DFT results

| crystal | space group | method | result |
|---|---|---|---|
| fluorite-type AuIn2 | - | r2SCAN+rVV10 | volume of the unit cell (12 atoms) 277.9 Å³; volume per atom 23.16 Å³ |
| KCaCeSbO6 | R3, #146 | r2SCAN+rVV10 | cell volume V (hexagonal axes) 424.2 Å³; number of formula units Z 3; volume per atom 14.14 Å³ |
| tetragonal HfO2 | - | MACE-MPA-0 (machine-learned potential) | unit cell volume 67.51 Å³; number of formula units Z 2 |
| In2Ga2AsBi3 | Pmm2, #25 | DFT (PBEsol) | unit cell volume (8 atoms) 257.8 Å³ |
| K3Ba2PaO6 | C2/m, #12 | r2SCAN meta-GGA | volume of the conventional unit cell (Z = 2) 469.0 Å³ |
| Hf2CoAl4 | Cm, #8 | HSE12s | unit cell volume (14 atoms) 231.9 Å³ |
| Ru2Ni2Cu3 | R3m, #160 | DFT (PBEsol) | unit cell volume (hexagonal axes, 21 atoms) 248.0 Å³ |
| Sr2Ni3IrSb4 | P-4m2 | r2SCAN meta-GGA | unit cell volume (10 atoms) 210.1 Å³ |
| TiRuIrGa | F-43m | PET-OMAD-S (machine-learned potential) | cell volume V 220.9 Å³; number of atoms in the cell 16; volume per atom 13.80 Å³ |
| Ga2S3 | I41/amd, #141 | r2SCAN meta-GGA | cell volume (Z = 16) 1562 Å³ |
| MnGeTe2 | P4/nmm, #129 | r2SCAN+rVV10 | cell volume V 226.7 Å³; number of atoms in the cell 8 |
| ReTc3 | Pm-3m, #221 | r2SCAN meta-GGA | unit cell volume 57.60 Å³; number of atoms in the cell 4 |
| HfGeO4 | Pmmm, #47 | mBEEF | cell volume V 132.1 Å³; number of formula units Z 2 |
| TiSb | P63/mmc | r2SCAN meta-GGA | volume of the conventional unit cell 174.6 Å³; number of formula units Z 4; volume per atom 21.83 Å³ |
| Pb2HfO4 | C2/c, #15 | DFT (PBE) | volume of the conventional unit cell (28 atoms) 566.7 Å³; volume per atom 20.24 Å³ |
| Sc2TaNbO8 | Immm, #71 | DFT (PBEsol) | unit cell volume 283.3 Å³; number of formula units Z 2 |